Task: estimate the r2SCAN result for MgMnZrS4 (Imma).
Answer: mean Mn spin magnetic moment including the spin polarization it induces 5 Bohr magnetons

Task: estimate the r²SCAN+U result for WP3O9 (Cc).
Answer: mean W spin magnetic moment including the spin polarization it induces 3 Bohr magnetons

Q: What does r²SCAN+U give for monoclinic CaLaFeTiO$_{6}$ (No. 7)?
A: The mean Fe spin magnetic moment including the spin polarization it induces is 5 Bohr magnetons.

Task: estimate the r²SCAN+U result for rhombohedral CrIrF$_{6}$ (No. 148).
Answer: mean Cr spin magnetic moment including the spin polarization it induces 3 Bohr magnetons

Q: What does r2SCAN give for KYCu2O4 (P4/mmm)?
A: The mean Cu spin magnetic moment including the spin polarization it induces is 0.57 Bohr magnetons.

Q: What does r²SCAN+U+rVV10 give for monoclinic Ca$_{5}$MnBr$_{12}$ (No. 12)?
A: The mean Mn spin magnetic moment including the spin polarization it induces is 5 Bohr magnetons.

Task: estimate the r²SCAN+U result for rhombohedral CrMoF$_{6}$ (No. 148).
Answer: mean Cr spin magnetic moment including the spin polarization it induces 3 Bohr magnetons and mean Mo spin magnetic moment including the spin polarization it induces 3 Bohr magnetons

Q: What does r²SCAN+U give for hexagonal Li$_{8}$CoO$_{6}$ (No. 185)?
A: The mean Co spin magnetic moment including the spin polarization it induces is 5 Bohr magnetons.

Task: estimate the r2SCAN result for orthorhombic Rb$_{3}$RuO$_{3}$ (No. 63).
Answer: mean Ru spin magnetic moment including the spin polarization it induces 1 Bohr magnetons

Task: estimate the r2SCAN result for BaInTeO6 (P312).
Answer: mean O spin magnetic moment including the spin polarization it induces 0.17 Bohr magnetons

Q: What does r²SCAN+U+rVV10 give for WTeCl9 (P-1)?
A: The mean W spin magnetic moment including the spin polarization it induces is 1 Bohr magnetons.

Q: What does r2SCAN give for rhombohedral Cr$_{2}$S$_{3}$ (No. 167)?
A: The mean Cr spin magnetic moment including the spin polarization it induces is 3 Bohr magnetons.

Q: What does r2SCAN give for orthorhombic CrCo$_{2}$ (No. 63)?
A: The mean Cr spin magnetic moment including the spin polarization it induces is 2.66 Bohr magnetons.

Task: estimate the r²SCAN+U result for tetragonal CrZrF$_{6}$ (No. 139).
Answer: mean Cr spin magnetic moment including the spin polarization it induces 4 Bohr magnetons

Q: What does r2SCAN give for monoclinic CrOSe (No. 12)?
A: The mean Cr spin magnetic moment including the spin polarization it induces is 3 Bohr magnetons.

Q: What does r²SCAN+U give for rhombohedral NaNiAsO$_{4}$ (No. 148)?
A: The mean Ni spin magnetic moment including the spin polarization it induces is 2 Bohr magnetons.